| formula | symmetry | functional | result |
|---|---|---|---|
| AlCu3CdMg | P63mc | HSE | unit-cell volume 180.4 Å³; number of formula units Z 2 |
| PdPt3Ge2Si2 | Pm | LDA | unit-cell volume 122.2 Å³; number of formula units Z 1 |
| Al2B6N5P3 | P3m1 | r²SCAN | unit-cell volume 149.0 Å³; number of atoms in the cell 16; volume per atom 9.312 Å³ |
| GaAgS2 | Cc | LDA | unit-cell volume 328.4 Å³; number of formula units Z 4 |
| Li2O | Fm-3m | r²SCAN | unit-cell volume 96.36 Å³; number of atoms in the cell 12 |
| Hf6CN2 | P-31m | r²SCAN | unit-cell volume (9 atoms) 142.1 Å³ |
| Ga3AlNi10Mn2 | Amm2 | GGA-PBEsol | unit-cell volume (32 atoms) 362.3 Å³; volume per atom 11.32 Å³ |
| TaNbN2 | P4/mmm | revTPSS | unit-cell volume 42.66 Å³; number of formula units Z 1 |
| MnRuRhP | P4/nmm | r²SCAN | unit-cell volume (8 atoms) 104.2 Å³; volume per atom 13.03 Å³ |
| NbTi5N6 | P-3m1 | r²SCAN+SOC | unit-cell volume (Z = 1) 116.2 Å³; volume per atom 9.687 Å³ |
| ZrRuAs | P-62m | r²SCAN | unit-cell volume (9 atoms) 147.6 Å³ |
| Al6CuRu | Fm-3m | HSE | unit-cell volume 460.5 Å³; number of formula units Z 4; volume per atom 14.39 Å³ |
| Al3GaIn4Sb8 | I-4m2 | GGA-PBEsol | unit-cell volume (32 atoms) 1013 Å³ |
| CuCN2 | Cmcm | r²SCAN | unit-cell volume (Z = 4) 162.8 Å³ |
| YSc2InN4 | C2/m | PET-MAD-S 1.6 (machine-learned potential) | unit-cell volume 200.1 Å³; number of formula units Z 2; volume per atom 12.51 Å³ |
| NpPtNi2O8 | Cmmm | r²SCAN+U | unit-cell volume (Z = 2) 268.1 Å³ |
| Mn3CoFe4B4 | Amm2 | GGA-PBEsol | unit-cell volume (Z = 2) 203.7 Å³ |
| L10 CuNi | - | EAM (force field) | unit-cell volume (2 atoms) 22.68 Å³; volume per atom 11.34 Å³ |
| RuLi4Si | P4/nmm | r²SCAN | unit-cell volume (12 atoms) 186.4 Å³ |
| LuBS3 | C2/m | r²SCAN | unit-cell volume (20 atoms) 350.5 Å³ |
| AcOCl | P4/nmm | r²SCAN+rVV10 | unit-cell volume 127.4 Å³; number of atoms in the cell 6 |
| Al2In4AsSb5 | P3m1 | SevenNet-0 (machine-learned potential) | unit-cell volume (Z = 1) 397.2 Å³ |
| AgAuBr4 | P-42c | r²SCAN+rVV10 | unit-cell volume (12 atoms) 368.0 Å³ |
| GeC2O6 | C222 | LDA | unit-cell volume (Z = 2) 182.1 Å³; volume per atom 10.12 Å³ |